At the DFT (r2SCAN) level, tetragonal MgZr₂Rh in P4mm shows an imaginary part of the interband dielectric function at 0.5 eV of 51, an imaginary part of the interband dielectric function at 0.75 eV of 48, an imaginary part of the interband dielectric function at 1 eV of 42, an imaginary part of the interband dielectric function at 1.25 eV of 41, an imaginary part of the interband dielectric function at 1.5 eV of 36 and an imaginary part of the interband dielectric function at 2 eV of 19.